[r2SCAN+rVV10] HgZn3S4 (I-42m): average volume per atom = 20.7 Å³/atom